DFT results

crystal, space group, system, method, remark, intrinsic resistivity at 300 K [μΩ cm]
Sc2HfCu, P4/mmm, -, DFT (PBEsol), -, 35.8
cubic TiPtCuAl, "F4̄3m, cubic", -, r2SCAN meta-GGA, doubtful, 133.1
tetragonal Mg₁₄ZnIn, "P4/mmm, tetragonal", -, r2SCAN meta-GGA, -, 6.4
hexagonal TaMoRu₃Ir₃, "P6̄m2, hexagonal", -, r2SCAN meta-GGA, -, 17.5
PtZnIn, F-43m, -, r2SCAN meta-GGA, -, 7.3
Zr2S, Pnnm, -, DFT (PBEsol), -, 120.0
hexagonal Ba₂PdCuP₂, "P6̄m2, hexagonal", -, DFT (PBEsol), -, 29.2
hexagonal Cu₆ZnGa, "P6̄m2, hexagonal", -, r2SCAN meta-GGA, -, 4.5
cubic W₇Mo, "Im3̄m, cubic", -, r2SCAN meta-GGA, -, 5.3
hexagonal Ca₂PtGe₃, "P6/mmm, hexagonal", -, PBEsol+SOC, -, 45.0
tetragonal Mg₂IrAg₂, "I4/mmm, tetragonal", -, PBEsol+SOC, -, 7.9
Hf2WAg, P4/mmm, -, DFT (PBEsol), -, 22.9
LaCuSi, P-6m2, -, r2SCAN meta-GGA, -, 66.3
hexagonal NdPdP, "P6₃/mmc, hexagonal", -, r2SCAN meta-GGA, -, 44.0
AuIn, P-1, -, DFT (PBEsol), -, 8.2
ScPd5Sb, P4/mmm, on the lattice of ScPd5As, r2SCAN meta-GGA, -, 13.6